First-principles data

Within MACE-MPA-0 (machine-learned potential), the copper rhodium tin selenide CuRhSnSe₄ (Imma, No. 74) is found to have a compression modulus of 66 GPa. YAG (Al₅O₁₂Y₃) (Ia-3d, No. 230) was studied in PBE0, where its compression modulus equals 186 GPa. When it is measured, the bulk modulus is 180.3 GPa (garnet). Within SevenNet-l3i5 (machine-learned potential), LaNaO₆Si₂ (P4/mmm, No. 123) is found to have a compression modulus of 172 GPa. the lead magnesium cadmium oxide PbMgCdO₄ (Imma, No. 74) was studied in r2SCAN+rVV10, where its compression modulus equals 129 GPa. the rubidium platinum fluoride Rb₂PtF₆ (P-3m1, No. 164) was studied in r2SCAN, where its compression modulus equals 30 GPa. the strontium magnesium silicide Sr₁₁Mg₂Si₁₀ (C2/m, No. 12) was studied in r2SCAN, where its compression modulus equals 44 GPa. Within MACE-MPA-0 (machine-learned potential), AsClFe₂ (R3m, No. 160) is found to have a compression modulus of 57 GPa. Sc5TaIr6 (Immm) was studied in r2SCAN, where its compression modulus equals 189 GPa.